Computed values

Task: estimate the r²SCAN+rVV10 result for SrCaMgBi2 in Cmc2_1, #36.
Answer: G-modulus 24 GPa and elastic modulus 58 GPa

Task: estimate the DFT-r2SCAN result for ZrNbW in Imma, #74.
Answer: ρλ product along the least favorable axis 11.5 ×10⁻¹⁶ Ω m²

Q: What does DFT-r2SCAN give for Ca2Rh3ZnGa4 in P-4m2, #115 (remark: metallic, and in good metals electrons carry most of the heat)?
A: The Pugh's ductility index (B/G) is 4.78, the longitudinal wave speed cL is 4.34 km s⁻¹, the vt is 1.75 km s⁻¹, the Debye velocity is 1.99 km s⁻¹, the Debye characteristic temperature is 225 K and the κL,min is 0.63 W/(m·K).

Task: estimate the r²SCAN+rVV10 result for In(101)/polar orthorhombic hafnia-structured HfO2(210).
Answer: interlayer distance at the interface 2.10 Å

Q: What does r²SCAN+rVV10 give for BaCaBi in P4/nmm?
A: The CIE L* is 65, the colour parameter a* is -2, the CIE b* is -7 and the C* (CIELAB color) is 7.

Q: What does r²SCAN+rVV10 give for La2YFeBi in P4/mmm, #123?
A: The interband ε2 at 3 eV is 20 and the interband ε2 at 5 eV is 9.0.

Task: estimate the DFT-r2SCAN result for Y2Au4ZnGa3 in P-4m2.
Answer: volume-normalized absorption cross section of a small nanosphere in water (400–700 nm) 24 μm²/μm³ and volume-normalized absorption cross section of a small nanosphere in water (700–1350 nm) 5.3 μm²/μm³

Task: estimate the r²SCAN+U+rVV10 result for RbKCuBr4 in P2_1/m, #11.
Answer: formation energy relative to the convex hull 19 meV per atom and density 3.80 g/cm^3